First-principles data

When GaPd2Y [Pnma] is calculated with DFT-r2SCAN, the absorptive part of the interband relative permittivity at 0.5 eV is 53, the absorptive part of the interband relative permittivity at 0.75 eV is 35, the absorptive part of the interband relative permittivity at 1 eV is 33, the absorptive part of the interband relative permittivity at 1.25 eV is 26, the absorptive part of the interband relative permittivity at 1.5 eV is 22 and the absorptive part of the interband relative permittivity at 2 eV is 18.

We ran r2SCAN+D4 on TbHg2 [P6/mmm] and found that its density is 13.19 g cm⁻³, its energy relative to the most stable decomposition products is 9 meV/atom and its DOS at the Fermi level is 0.52 per eV per atom.

When the Sn/InP (110) interface is calculated with r2SCAN with HSE06 band edges (remark: this method failed a lab check: a barrier's change between two contacts on one III–V crystal; this method failed a lab check: a barrier's change between two nitrides or other such compounds on Si or Ge), the n-type barrier height is 0.32 eV and the p-type barrier height is 1.01 eV. Experimentally, Sn on InP has a Schottky barrier for electrons of 0.35 eV (single crystal, (110) face, n-type, clean UHV-cleaved surface, I-V).

We ran r2SCAN+rVV10 on Al2SbAs [P-4m2] (at a temperature of 300 K) and found that its lattice thermal conductivity along the a axis is 54 W/m-K, its κL along b is 54 W/m-K and its lattice thermal conductivity along the c axis is 44 W/m-K.

We ran r2SCAN with spin–orbit coupling on Al2Au4AgMn [R-3m] and found that its MAE per unit volume is 0.89 MJ/m³ and its E_MCA is 0.73 meV per magnetic atom.

When Zn3Pd2Ni [P4/mmm] is calculated with DFT-r2SCAN, the C11 is 232 GPa, the C12 is 115 GPa, the C13 is 152 GPa, the C33 is 178 GPa, the C44 is 95.1 GPa and the C66 is 68.1 GPa.

We ran r2SCAN+rVV10 with HSE06 band edges on As2Te3 (001) deposited on SrZn2P2 (0001) and found that its hole barrier from As2Te3 into SrZn2P2 is -0.38 eV and its electron barrier from SrZn2P2 into As2Te3 is -1.16 eV.

We ran AM05 on a neutral Sc vacancy (site 1 of 2) in ScAlN2 [R3m] (32-atom cell) (remark: doubtful: the moment doesn't fit the electron count, so bands are partly filled on this k-mesh) and found that its M_tot per cell is 1.863 Bohr magnetons and its highest spin magnetic moment among all atomic sites is 0.371 Bohr magnetons.

When the Ga2Ru3La5 (110) surface [I2_13] is calculated with DFT-r2SCAN, the work function φ is 2.57 eV.

We ran DFT-r2SCAN on RhBiO3 [Cmcm] and found that its cell volume per atom is 12.2 Å³ per atom.

We ran DFT-HSE06 on α-stannous sulfide [Pnma] (under 3 GPa) and found that its calculated Eg (direct) is 1.246 eV. Experiment gives SnS (orthorhombic, Pnma) at ambient pressure a smallest direct gap of 1.3 eV.

When CaTi2O10P2 [Fdd2] is calculated with DFT-r2SCAN (remark: signs depend on the cell's orientation), the optical-phonon contribution to the Pockels tensor element r33 is -14.7 pm/V, the optical-phonon contribution to the Pockels tensor element r51 is -12.6 pm/V, the optical-phonon contribution to the Pockels tensor element r13 is -7.24 pm/V, the optical-phonon contribution to the Pockels tensor element r23 is -2.31 pm/V and the optical-phonon contribution to the Pockels tensor element r42 is 0.20 pm/V.

We ran DFT (LDA) on Ir substituting for Pd in PdSe2 [Pbca] (1 in 8) (remark: doubtful: it includes the strain energy of another functional's geometry) and found that its ΔE_sub is 0.29 eV.

We ran DFT-r2SCAN on langasite-type calcium tantalum gallium silicate (remark: without LO-TO splitting) and found that its highest Γ-point phonon frequency is 998 cm^-1.

When WHfSi2C4 [P3m1] (P3m1 atomic arrangement with 10% mixed pairs) is calculated with LAK, the calculated VBM–CBM gap is 0.00 eV.

We ran DFT (LDA) on a (100) film of CrCo5 (about 7 Å thick ({110} on the underlying cubic axes)) (remark: doubtful) and found that its magnetic moment per atom is 0.84 μB per atom.

We ran DFT-r2SCAN on AlMgCaNaS4 [Pc] and found that its density is 2.37 g cm⁻³ and its cohesive energy of the solid is 4.21 eV per atom.

We ran DFT-r2SCAN on AgCa3Ge3 [C2/m] and found that its ħω_p (intraband, unscreened) is 2.58 eV, its smallest principal value of unscreened ħω_p is 1.22 eV, its lowest bulk plasmon energy is 13.36 eV, its solar-weighted absorptance of an optically thick sample is 57 %, its visible transmittance T_vis at a film thickness of 10 nm is 27 % and its width of the energy range where the principal components of Re ε differ in sign is 0.20 eV.

We ran DFT-r2SCAN on Nb2SrBa3O9 [P-3m1] (-3% biaxial strain parallel to (10-10)) and found that its E(ε) − E(0) is 16.03 meV/atom and its mean biaxial stress (tension positive) is -5.570 GPa.

We ran DFT-r2SCAN on olivine-type MgLiAsO4 and found that its highest LO frequency of the IR-active modes is 922 cm^-1.

When SnAcSbO6 [P-31c] is calculated with DFT-r2SCAN, the magnitude of CQ(Sb) is 32.7 MHz, the highest nuclear quadrupole resonance frequency of antimony is 9.81 MHz, the Vzz at the O nucleus is -7.06 ×10²¹ V/m², the asymmetry parameter η of the O EFG tensor is 0.97, the magnitude of CQ(O) is 4.37 MHz and the highest nuclear quadrupole resonance frequency of oxygen is 1.16 MHz.

When La2Ni2Ag3 [C2/m] is calculated with DFT-r2SCAN (remark: metallic, and in good metals electrons carry most of the heat), the bulk modulus divided by modulus of rigidity is 2.94, the vl is 3.64 km s⁻¹, the S-wave velocity VS is 1.76 km s⁻¹, the average elastic wave velocity vm is 1.98 km s⁻¹, the Debye temperature (ΘD) is 216 K and the glass limit of κ_lat is 0.54 W/m-K.

We ran DFT-r2SCAN on CrZr6Te2 [P-62m] and found that its N(EF) is 0.67 per eV per atom.

We ran r2SCAN+rVV10 on Ag2NaBr3 [I4/mmm] and found that its Vzz at the Na nucleus is 0.148 ×10²¹ V/m², its asymmetry parameter η of the Na EFG tensor is 0.00, its magnitude of CQ(Na) is 0.373 MHz, its highest nuclear quadrupole resonance frequency of sodium is 0.186 MHz, its Vzz at the Ag nucleus is -0.42 ×10²¹ V/m² and its asymmetry parameter η of the Ag EFG tensor is 0.00.